We ran r2SCAN meta-GGA on Ag2IrGa [P4/nmm] and found that its density ρ is 12.43 g/cm³, its decomposition energy ΔEd (compound minus competing phases) is 143 meV per atom, its cohesive energy per atom is 4.00 eV/atom and its N(EF) is 0.26 per eV per atom.

We ran r2SCAN meta-GGA on NiSi3P4 [I-42m] and found that its density ρ is 3.20 g/cm³, its decomposition energy ΔEd (compound minus competing phases) is -13 meV per atom and its cohesive energy per atom is 4.32 eV/atom.

When Mg2WFe [P4/nmm] is calculated with r2SCAN meta-GGA, the density ρ is 6.58 g/cm³, the decomposition energy ΔEd (compound minus competing phases) is 66 meV per atom, the cohesive energy per atom is 3.95 eV/atom and the N(EF) is 0.50 per eV per atom.

When Sc6Ru5Ag [Immm] is calculated with r2SCAN meta-GGA, the density ρ is 7.30 g/cm³, the decomposition energy ΔEd (compound minus competing phases) is -3 meV per atom, the cohesive energy per atom is 5.44 eV/atom and the N(EF) is 0.55 per eV per atom.

Experimentally, CoB (orthorhombic, Pnma) has a density of 7.32 g/cm³. When CoB [I4_1/amd] is calculated with r2SCAN meta-GGA, the density ρ is 7.578 g/cm³, the average distance from each atom to its closest neighbor is 1.920 angstrom, the a is 2.930 angstrom, the c is 14.24 angstrom and the smallest separation between any cobalt atom and another atom is 2.039 angstrom.

When Ruddlesden-Popper Ca4Ti3O10 is calculated with r2SCAN+U, the density ρ is 3.87 g/cm³ and the decomposition energy ΔEd (compound minus competing phases) is 6 meV per atom.

When LaCuGaAl2 [Imm2] is calculated with r2SCAN meta-GGA, the density ρ is 5.589 g/cm³, the average distance from each atom to its closest neighbor is 2.598 angstrom, the a is 4.271 angstrom, the b lattice parameter is 4.306 angstrom, the c is 10.54 angstrom and the Cu-site bond length averaged over the 5 nearest neighbours is 2.461 angstrom.

When Cs8CrAs14O4 [C2] is calculated with r2SCAN+rVV10, the density ρ is 4.15 g/cm³, the decomposition energy ΔEd (compound minus competing phases) is 61 meV per atom and the cohesive energy per atom is 3.27 eV/atom.

When amorphous Ta71Hf17Zr12 oxide is calculated with r2SCAN+rVV10 (remark: a learned potential made the glass), the density ρ is 7.66 g/cm³.

We ran r2SCAN meta-GGA on full-Heusler YPd2Bi (remark: elastically unstable) and found that its density ρ is 10.4 g/cm³.

We ran r2SCAN+D3(BJ) on BiSb3Te4S2 [Pm] and found that its density ρ is 6.280 g/cm³, its average distance from each atom to its closest neighbor is 2.917 angstrom, its a is 7.248 angstrom, its b lattice parameter is 4.176 angstrom, its c is 10.32 angstrom and its β (conventional cell) is 103.5 deg.

We ran r2SCAN+rVV10 on amorphous Si91Mg9 oxynitride with 82% N (remark: a learned potential made the glass) and found that its density ρ is 2.95 g/cm³.